{"compound": "tetragonal Ag2Cu3", "space_group": "P4/nmm, tetragonal", "method": "Meep, on r²SCAN", "wire-grid extinction ratio at 248 nm [dB]": 16.7, "wire-grid transmittance at 248 nm [%]": 41}
{"compound": "monoclinic Zr4ZnN6", "space_group": "C2/m, monoclinic", "system": "gap: HSE06, wavelength: 248, period: 100, width: 30, height: 150", "method": "Meep, on PBEsol with the gap of HSE06", "wire-grid extinction ratio at 248 nm [dB]": 45.5, "wire-grid transmittance at 248 nm [%]": 37}
{"compound": "rhombohedral CrCuO2", "space_group": "R-3m, rhombohedral", "system": "gap: G0W0, wavelength: 248, period: 100, width: 30, height: 150", "method": "Meep, on r²SCAN+U with the gap of VASP's G0W0 from r²SCAN", "wire-grid extinction ratio at 248 nm [dB]": 38.9, "wire-grid transmittance at 248 nm [%]": 43}